orthorhombic V3Cr2B6 [Cmmm]
functional: DFT (r2SCAN)
shear modulus: 243 GPa
modulus of elasticity: 575 GPa
Poisson ratio: 0.18
volumetric mass density: 5.82 g/cm³
incompressibility K: 302 GPa
universal anisotropy index (5G_V/GR + KV/KR − 6): 0.07

orthorhombic NbV4Ga [Cmmm]
functional: DFT (r2SCAN)
shear modulus: 66.3 GPa
modulus of elasticity: 169 GPa
Poisson ratio: 0.27
volumetric mass density: 6.93 g/cm³
incompressibility K: 123 GPa
universal anisotropy index (5G_V/GR + KV/KR − 6): 0.49

monoclinic YTi2TaO8 [C2/m]
functional: DFT (r2SCAN)
shear modulus: 83.2 GPa
modulus of elasticity: 210 GPa
Poisson ratio: 0.26
volumetric mass density: 5.73 g/cm³
incompressibility K: 133 GPa
universal anisotropy index (5G_V/GR + KV/KR − 6): 2.1

MgZn3Al12 [P4/mmm]
functional: DFT (r2SCAN)
shear modulus: 32.5 GPa
modulus of elasticity: 86.5 GPa
Poisson ratio: 0.33
volumetric mass density: 3.51 g/cm³
incompressibility K: 85.2 GPa
universal anisotropy index (5G_V/GR + KV/KR − 6): 0.15

Sr2NiCu3Ge4 [P-4m2]
functional: DFT (r2SCAN)
shear modulus: 39.8 GPa
modulus of elasticity: 103 GPa
Poisson ratio: 0.29
volumetric mass density: 6.54 g/cm³
incompressibility K: 82.2 GPa
universal anisotropy index (5G_V/GR + KV/KR − 6): 0.14

orthorhombic MgScInTe3 [Cmcm]
functional: r2SCAN+rVV10
shear modulus: 11.0 GPa
modulus of elasticity: 29.4 GPa
Poisson ratio: 0.33
volumetric mass density: 5.22 g/cm³
incompressibility K: 27.9 GPa
universal anisotropy index (5G_V/GR + KV/KR − 6): 15

BiScIn2S6 [P21/m]
functional: r2SCAN+rVV10
shear modulus: 18.6 GPa
modulus of elasticity: 47.9 GPa
Poisson ratio: 0.28
volumetric mass density: 4.54 g/cm³
incompressibility K: 36.0 GPa
universal anisotropy index (5G_V/GR + KV/KR − 6): 0.78

triclinic Ag3Mg4Mo6O24 [P-1]
functional: DFT (r2SCAN)
shear modulus: 26.0 GPa
modulus of elasticity: 68.8 GPa
Poisson ratio: 0.32
volumetric mass density: 4.29 g/cm³
incompressibility K: 62.6 GPa
universal anisotropy index (5G_V/GR + KV/KR − 6): 0.66

Sc2WMoC3 [Cm]
functional: DFT (r2SCAN)
shear modulus: 124 GPa
modulus of elasticity: 299 GPa
Poisson ratio: 0.21
volumetric mass density: 7.42 g/cm³
incompressibility K: 158 GPa
universal anisotropy index (5G_V/GR + KV/KR − 6): 0.61

orthorhombic Ca2LaCu4Si4 [Immm]
functional: DFT (r2SCAN)
shear modulus: 46.5 GPa
modulus of elasticity: 119 GPa
Poisson ratio: 0.28
volumetric mass density: 4.76 g/cm³
incompressibility K: 87.4 GPa
universal anisotropy index (5G_V/GR + KV/KR − 6): 0.13

tetragonal HfCo2B2 [I4/mmm]
functional: DFT (r2SCAN)
shear modulus: 181 GPa
modulus of elasticity: 441 GPa

cubic NaCa3SiS3 [I-43m]
functional: DFT (r2SCAN)
shear modulus: 28 GPa
modulus of elasticity: 69 GPa

rhombohedral Cu2CrTi3S8 [R-3m]
functional: DFT (r2SCAN)
shear modulus: 42.3 GPa
modulus of elasticity: 111 GPa
Poisson ratio: 0.31
volumetric mass density: 3.90 g/cm³
incompressibility K: 97.3 GPa
universal anisotropy index (5G_V/GR + KV/KR − 6): 0.13

orthorhombic BaSnOS [Pbcm]
functional: r2SCAN+rVV10
shear modulus: 12.3 GPa
modulus of elasticity: 32.3 GPa
Poisson ratio: 0.31
volumetric mass density: 4.88 g/cm³
incompressibility K: 28.3 GPa
universal anisotropy index (5G_V/GR + KV/KR − 6): 5.3

monoclinic Eu3Al2As4 [C2/c]
functional: r2SCAN+rVV10
shear modulus: 32.4 GPa
modulus of elasticity: 81.0 GPa
Poisson ratio: 0.25
volumetric mass density: 5.91 g/cm³
incompressibility K: 52.7 GPa
universal anisotropy index (5G_V/GR + KV/KR − 6): 0.49
expt.: density 5.718 g/cm³ (monoclinic, single crystal, 200 K, from X-ray cell)

tetragonal Fe3NiAl4 [P4/mmm]
functional: DFT (r2SCAN)
shear modulus: 96 GPa
modulus of elasticity: 230 GPa

cubic Pd6Ga2B [Fm-3m]
functional: DFT (r2SCAN)
shear modulus: 33.3 GPa
modulus of elasticity: 93.9 GPa
Poisson ratio: 0.41
volumetric mass density: 10.3 g/cm³
incompressibility K: 171 GPa
universal anisotropy index (5G_V/GR + KV/KR − 6): 0.10

orthorhombic Y6RhZn5 [Cmmm]
functional: DFT (r2SCAN)
shear modulus: 37.0 GPa
modulus of elasticity: 94.7 GPa
Poisson ratio: 0.28
volumetric mass density: 6.04 g/cm³
incompressibility K: 71.9 GPa
universal anisotropy index (5G_V/GR + KV/KR − 6): 0.27

trigonal BaInGaF6 [P3m1]
functional: DFT (r2SCAN)
shear modulus: 19.9 GPa
modulus of elasticity: 52.4 GPa
Poisson ratio: 0.31
volumetric mass density: 5.39 g/cm³
incompressibility K: 44.4 GPa
universal anisotropy index (5G_V/GR + KV/KR − 6): 0.22

monoclinic Ag8Hg3RhSn4Te8Se8 [C2]
functional: r2SCAN+rVV10
shear modulus: 12 GPa
modulus of elasticity: 32 GPa

Y2RuGe2 [C2/m]
functional: DFT (r2SCAN)
shear modulus: 58.5 GPa
modulus of elasticity: 148 GPa
Poisson ratio: 0.26
volumetric mass density: 6.83 g/cm³
incompressibility K: 103 GPa
universal anisotropy index (5G_V/GR + KV/KR − 6): 0.19

orthorhombic BaGeOF4 [Pbcm]
functional: DFT (r2SCAN)
shear modulus: 27.7 GPa
modulus of elasticity: 73.4 GPa
Poisson ratio: 0.32
volumetric mass density: 5.31 g/cm³
incompressibility K: 67.3 GPa
universal anisotropy index (5G_V/GR + KV/KR − 6): 1.8

monoclinic RbGaS2 [C2/c]
functional: r2SCAN+rVV10
shear modulus: 17.7 GPa
modulus of elasticity: 45.3 GPa
Poisson ratio: 0.28
volumetric mass density: 3.51 g/cm³
incompressibility K: 34.6 GPa
universal anisotropy index (5G_V/GR + KV/KR − 6): 0.55

tetragonal Hf2Co5GaB2 [P4/mbm]
functional: DFT (r2SCAN)
shear modulus: 116 GPa
modulus of elasticity: 294 GPa
Poisson ratio: 0.27
volumetric mass density: 11 g/cm³
incompressibility K: 213 GPa
universal anisotropy index (5G_V/GR + KV/KR − 6): 0.41

monoclinic CaFe3Al9 [C2/m]
functional: DFT (r2SCAN)
shear modulus: 76.2 GPa
modulus of elasticity: 183 GPa
Poisson ratio: 0.20
volumetric mass density: 3.77 g/cm³
incompressibility K: 102 GPa
universal anisotropy index (5G_V/GR + KV/KR − 6): 0.18

tetragonal Pd5SbTe [P4/mmm]
functional: DFT (r2SCAN)
shear modulus: 24.0 GPa
modulus of elasticity: 67.9 GPa
Poisson ratio: 0.41
volumetric mass density: 10.4 g/cm³
incompressibility K: 131 GPa
universal anisotropy index (5G_V/GR + KV/KR − 6): 5.1

tetragonal Ca2CoAgN [P4/mmm]
functional: DFT (r2SCAN)
shear modulus: 42.4 GPa
modulus of elasticity: 107 GPa
Poisson ratio: 0.26
volumetric mass density: 4.76 g/cm³
incompressibility K: 71.0 GPa
universal anisotropy index (5G_V/GR + KV/KR − 6): 1.3

Sr2Au3Al6 [P-62m]
functional: DFT (r2SCAN)
shear modulus: 35.8 GPa
modulus of elasticity: 92.6 GPa
Poisson ratio: 0.29
volumetric mass density: 6.56 g/cm³
incompressibility K: 74.4 GPa
universal anisotropy index (5G_V/GR + KV/KR − 6): 0.05

Mg2P2O6·10H2O [Cm]
functional: r2SCAN+rVV10
shear modulus: 14 GPa
modulus of elasticity: 38 GPa

La4Ni3In16 [P4/mmm]
functional: DFT (r2SCAN)
shear modulus: 32.5 GPa
modulus of elasticity: 83.8 GPa
Poisson ratio: 0.29
volumetric mass density: 7.73 g/cm³
incompressibility K: 66.4 GPa
universal anisotropy index (5G_V/GR + KV/KR − 6): 0.32

rhombohedral Sb3AsTe3 [R3m]
functional: r2SCAN+rVV10
shear modulus: 25 GPa
modulus of elasticity: 63 GPa

K2In2TeS3 [C2/c]
functional: r2SCAN+rVV10
shear modulus: 9 GPa
modulus of elasticity: 25 GPa